Simulation summary

Ta2Te (P4/nmm, No. 129)
functional: DFT-PBE
unit-cell volume (6 atoms): 136.3 Å³
volume per atom: 22.72 Å³